r2SCAN gives Cu₄Pt₅ (I4/mmm, no. 139) a net moment per formula unit of 0.00 μB.

r2SCAN predicts that Cr₄TaW (F4̄3m, no. 216) has a net moment per formula unit of 0.57 μB.

r2SCANh gives Ag₇B₈InO₃₂Zn₁₆ (I4̄2m, no. 121) a net moment per formula unit of 0.00 μB.

r2SCAN+rVV10 gives Se₄SnU (C2/m, no. 12) a net moment per formula unit of 0.00 μB.